Simulation summary

BaCuScS3 (Cmcm), (130) surface, ending in Cu over Ba; r²SCAN; surface energy 0.46 J/m2